Computed values

compound & space group & case & theory & remark & result \\
\hline
Cs$_{2}$KIrO$_{6}$ & No. 225 & - & r2SCAN & - & constant-volume heat capacity at 50 K 78 J/(mol K); constant-volume heat capacity at 100 K 125 J/(mol K); constant-volume heat capacity at 200 K 174 J/(mol K); constant-volume heat capacity at 298 K 203 J/(mol K); constant-volume heat capacity at 600 K 234 J/(mol K); constant-volume heat capacity at 1000 K 244 J/(mol K) \\
TeSe5 & C2 & - & PBEsol & - & linear CTE α$_{avg}$ (300 K) 21.80 ×10⁻⁶ K⁻¹; Grüneisen coefficient at a temperature of 300 K 1.048; isobaric heat capacity at 300 K 147.96 J/(mol K); third-law entropy at 298.15 K 253.98 J/(mol K) \\
Ni$_{3}$Rh$_{4}$ & No. 71 & - & r2SCAN & - & formation energy relative to the convex hull 39 meV per atom; cohesive energy (E$_{coh}$) 5.07 eV per atom; total DOS at the Fermi energy 1.13 per eV per atom; Sommerfeld constant without mass enhancement 18.62 mJ/(mol K²); volumetric mass density 11 g/cc \\
non-crystalline Si$_{0.84}$B$_{0.1}$Ba$_{0.06}$O$_{0.451}$N$_{0.959}$ & - & - & r²SCAN+rVV10 & a learned potential made the glass & phonon entropy at 300 K 1.42 k_B per atom; ZPVE 109 meV per atom \\
ordered Sr$_{0.375}$Ca$_{0.625}$ & No. 65 & - & r2SCAN & - & formation energy relative to the convex hull 25 meV per atom; cohesive energy (E$_{coh}$) 1.96 eV per atom; total DOS at the Fermi energy 1.17 per eV per atom; Sommerfeld constant without mass enhancement 2.75 mJ/(mol K²); volumetric mass density 2.01 g/cc \\
amorphous Si62Al38 oxynitride with 62% N & - & - & r²SCAN+rVV10 & a learned potential made the glass & phonon entropy at 300 K 1.38 k_B per atom; ZPVE 104 meV per atom \\
non-crystalline (Y$_{2}$O$_{3}$)$_{0.709}$(SiO$_{2}$)$_{0.291}$ & - & - & r²SCAN+rVV10 & a learned potential made the glass & phonon entropy at 300 K 2.44 k_B per atom; ZPVE 67.2 meV per atom \\
La$_{3}$CuAl & No. 12 & - & r2SCAN & - & formation energy relative to the convex hull 34 meV per atom; cohesive energy (E$_{coh}$) 4.08 eV per atom; total DOS at the Fermi energy 0.85 per eV per atom; Sommerfeld constant without mass enhancement 10.00 mJ/(mol K²); volumetric mass density 5.98 g/cc \\
CaLa$_{2}$Te$_{3}$ & No. 71 & - & r²SCAN+rVV10 & - & formation energy relative to the convex hull 31 meV per atom; cohesive energy (E$_{coh}$) 4.87 eV per atom; total DOS at the Fermi energy 0.50 per eV per atom; Sommerfeld constant without mass enhancement 7.08 mJ/(mol K²); volumetric mass density 5.86 g/cc; ΔE$_{f}$ with SOC -1.832 eV per atom \\
LaCuO3 & R-3c & - & PBEsol+DMFT & - & γ 3.685 mJ/(mol K²) \\
YFe$_{2}$Ni & No. 166 & - & r2SCAN & - & formation energy relative to the convex hull 98 meV per atom; cohesive energy (E$_{coh}$) 4.61 eV per atom; total DOS at the Fermi energy 0.72 per eV per atom; Sommerfeld constant without mass enhancement 6.80 mJ/(mol K²); volumetric mass density 7.00 g/cc \\
BaIr$_{2}$Si$_{2}$ & No. 70 & - & r2SCAN & - & formation energy relative to the convex hull 69 meV per atom; cohesive energy (E$_{coh}$) 6.01 eV per atom; total DOS at the Fermi energy 0.52 per eV per atom; Sommerfeld constant without mass enhancement 6.10 mJ/(mol K²); volumetric mass density 9.37 g/cc; ΔE$_{f}$ with SOC -0.873 eV per atom \\
La4RhAg & F-43m & - & r2SCAN & - & formation energy relative to the convex hull 11 meV per atom; cohesive energy (E$_{coh}$) 4.40 eV per atom; total DOS at the Fermi energy 1.03 per eV per atom; Sommerfeld constant without mass enhancement 14.52 mJ/(mol K²); volumetric mass density 7.18 g/cc \\
ZnNi$_{4}$O$_{8}$ & No. 166 & - & r²SCAN+U & - & vibrational contribution to the entropy at 50 K 9 J/(mol K); vibrational contribution to the entropy at 100 K 36 J/(mol K); vibrational contribution to the entropy at 200 K 112 J/(mol K); vibrational contribution to the entropy at 298 K 190 J/(mol K); vibrational contribution to the entropy at 600 K 376 J/(mol K); vibrational contribution to the entropy at 1000 K 532 J/(mol K) \\
Ti4Nb2In3C3 & C2/c & - & r2SCAN & - & formation energy relative to the convex hull 4 meV per atom; cohesive energy (E$_{coh}$) 5.85 eV per atom; total DOS at the Fermi energy 0.43 per eV per atom; Sommerfeld constant without mass enhancement 12.2 mJ/(mol K²); volumetric mass density 6.86 g/cc \\
Mn2NbGa & Fm-3m & - & r2SCAN & - & formation energy relative to the convex hull 51 meV per atom; cohesive energy (E$_{coh}$) 4.13 eV per atom; total DOS at the Fermi energy 0.59 per eV per atom; Sommerfeld constant without mass enhancement 5.56 mJ/(mol K²); volumetric mass density 7.55 g/cc \\
Co$_{3}$PdNi$_{4}$ & No. 12 & at a pressure of 5 GPa & PBEsol+DMFT & - & γ 166.40 mJ/(mol K²) \\
Sr$_{3}$SnO$_{4}$ & No. 160 & - & PET-MAD, harmonic, at constant volume, on a structure that the potential relaxed and DFT didn't & - & harmonic heat capacity at 298 K by a learned potential 177.6 J/(mol K) \\
D019 Fe$_{3}$Ga & - & -1.6% (10-10) biaxial strain & PBEsol+DMFT & - & γ 87.92 mJ/(mol K²) \\
CaSc2Ni & Pmc21 & - & PET-OMat, harmonic, on a structure that the potential relaxed and DFT didn't & - & first phononic band gap edge ratio from a machine-learned interatomic potential (upper/lower, 1 when there is no gap) 1; vibrational zero-point energy calculated with a machine learning force field 27.2 meV per atom; vibrational contribution to the entropy at T = 298 K (ML potential) 146.4 J/(mol K) \\
BaMnIrO6 & P312 & - & r²SCAN+U & - & vibrational contribution to the entropy at 50 K 18.9 J/(mol K); vibrational contribution to the entropy at 100 K 54.0 J/(mol K); vibrational contribution to the entropy at 200 K 123.3 J/(mol K); vibrational contribution to the entropy at 298 K 183.6 J/(mol K); vibrational contribution to the entropy at 600 K 316.8 J/(mol K); vibrational contribution to the entropy at 1000 K 425.7 J/(mol K) \\
Sr$_{4}$Pd$_{4}$Al & No. 86 & - & r2SCAN & - & formation energy relative to the convex hull 74 meV per atom; cohesive energy (E$_{coh}$) 3.60 eV per atom; total DOS at the Fermi energy 0.51 per eV per atom; Sommerfeld constant without mass enhancement 10.80 mJ/(mol K²); volumetric mass density 5.47 g/cc \\
NaGdRe4O16·4H2O & P-4n2 & - & r2SCAN & - & constant-volume heat capacity at 50 K 156 J/(mol K); constant-volume heat capacity at 100 K 289 J/(mol K); constant-volume heat capacity at 200 K 456 J/(mol K); constant-volume heat capacity at 298 K 551 J/(mol K); constant-volume heat capacity at 600 K 687 J/(mol K); constant-volume heat capacity at 1000 K 751 J/(mol K) \\
Sm$_{3}$Ir$_{4}$Sn$_{13}$ & No. 223 & - & r2SCAN & 4f levels left out & formation energy relative to the convex hull 0.0 meV per atom; total DOS at the Fermi energy 0.34 per eV per atom; Sommerfeld constant without mass enhancement 16.0 mJ/(mol K²); volumetric mass density 9.97 g/cc; ΔE$_{f}$ with SOC -0.509 eV per atom \\
C14 TiZn$_{2}$ & No. 194 & (10-10)-oriented surface, 8.6 Å thick & PBEsol+DMFT & - & γ 21.522 mJ/(mol K²) \\
CaCu$_{2}$O$_{4}$ & No. 88 & - & r2SCAN & - & constant-volume heat capacity at 50 K 13.3 J/(mol K); constant-volume heat capacity at 100 K 48.3 J/(mol K); constant-volume heat capacity at 200 K 101.5 J/(mol K); constant-volume heat capacity at 298 K 130.9 J/(mol K); constant-volume heat capacity at 600 K 161.0 J/(mol K); constant-volume heat capacity at 1000 K 169.4 J/(mol K) \\
ZrMoSi$_{4}$C$_{6}$ & No. 25 & - & PBEsol+DMFT & - & γ 4.69 mJ/(mol K²) \\
half-Heusler LaPtBi & - & - & PBEsol & - & min. optical phonon freq. at Γ (imag. as negative) 89.59 1/cm; linear CTE α$_{avg}$ (300 K) 11.47 ×10⁻⁶ K⁻¹; Grüneisen coefficient at a temperature of 300 K 2.033; isobaric heat capacity at 300 K 74.94 J/(mol K); third-law entropy at 298.15 K 139.56 J/(mol K) \\
Ca$_{3}$LaV$_{4}$O$_{12}$ & No. 6 & - & r²SCAN+U & - & formation energy relative to the convex hull 0.0 meV per atom; total DOS at the Fermi energy 0.08 per eV per atom; Sommerfeld constant without mass enhancement 3.8 mJ/(mol K²); volumetric mass density 4.90 g/cc \\
Ni$_{2}$AuZn & No. 139 & - & PBEsol+DMFT & - & γ 11.840 mJ/(mol K²) \\
Sr3ZnBi & C2/m & - & r²SCAN+rVV10 & - & formation energy relative to the convex hull 95 meV per atom; cohesive energy (E$_{coh}$) 2.58 eV per atom; total DOS at the Fermi energy 0.30 per eV per atom; Sommerfeld constant without mass enhancement 3.50 mJ/(mol K²); volumetric mass density 4.74 g/cc; ΔE$_{f}$ with SOC -0.555 eV per atom \\
Ba$_{2}$CuO$_{3}$ & No. 71 & -2.4% axial strain in the [010] direction & PBEsol+DMFT & - & γ 2.076 mJ/(mol K²) \\